{"compound": "Ca₂N", "space_group": "R3̄m, No. 166", "system": "pressurized to 2 GPa", "method": "LDA", "calculated band gap [eV]": 0.0}
{"compound": "cubic CsSrCl3", "space_group": "Pm-3m", "method": "r2SCAN0", "calculated least direct gap [eV]": 7.65, "density [g/cm³]": 2.99, "energy above competing phases [meV/atom]": 15}
{"compound": "KVOBr₂", "space_group": "P4/mmm, No. 123", "method": "r2SCAN+rVV10", "remark": "the magnetic order is undecided", "lead of parallel spins over the best other order [meV per magnetic atom]": 0.3}
{"compound": "CaMgZr₂N₄", "space_group": "R3̄m, No. 166", "method": "r2SCAN", "remark": "without LO-TO splitting", "highest zone-center phonon frequency [cm-1]": 649}
{"compound": "LaIn₃", "space_group": "Pm3̄m, No. 221", "method": "PBEsol", "volume [Å³/atom]": 26}
{"compound": "TlInS₂", "space_group": "Fd3̄m, No. 227", "system": "compare: structure", "method": "BEEF-vdW", "formation energy in BEEF-vdW [eV per atom]": -0.495, "spread of the formation energy over BEEF-vdW's ensemble [eV per atom]": 0.091, "spread of the energy above the lower structure in its try's report [meV per atom]": 17, "share of the ensemble in which it lies below the lower structure in its try's report [%]": 0.0}
{"compound": "NbTiMo", "space_group": "I4mm, No. 107", "method": "PBEsol", "density [g/cm³]": 8.074, "mean distance to the nearest neighbour [Å]": 2.711, "lattice constant a [Å]": 3.187, "lattice constant c [Å]": 9.585, "mean distance from the Ti site to its 8 nearest neighbours [Å]": 2.794}
{"compound": "LiNbO3-type MgTiO₃", "space_group": "R3c, No. 161", "system": "temperature: 300", "method": "Boltzmann equation in PET-MAD, on a structure that the potential relaxed and DFT didn't", "mean lattice thermal conductivity at 300 K by the Boltzmann equation in a learned potential [W/(m K)]": 13.17, "lattice thermal conductivity in its best direction at 300 K by the Boltzmann equation in a learned potential [W/(m K)]": 13.61, "lattice thermal conductivity in its worst direction at 300 K by the Boltzmann equation in a learned potential [W/(m K)]": 12.29, "ratio of the best direction's lattice thermal conductivity to the worst's at 300 K by the Boltzmann equation in a learned potential": 1.11, "mean lattice thermal conductivity with one isotope of each element at 300 K by the Boltzmann equation in a learned potential [W/(m K)]": 13.34, "mean width of the phonons, as a share of their frequency, at 300 K by the Boltzmann equation in a learned potential [%]": 1.3, "measured": "MgTiO3 (R-3): thermal conductivity = 7.53 W/(m K) (commercial dielectric ceramic grade)"}